{"formula": "IrBe", "sg": "Pm-3m", "xc": "r2SCAN, from the Fermi surface", "mean intraband plasma frequency [eV]": 10.07}
{"formula": "ScTe", "sg": "R-3m", "xc": "r2SCAN+rVV10, from the Fermi surface", "mean intraband plasma frequency [eV]": 3.12}
{"formula": "Cu5Zn4Al", "sg": "P-3m1", "xc": "r2SCAN, from the Fermi surface", "mean intraband plasma frequency [eV]": 7.32}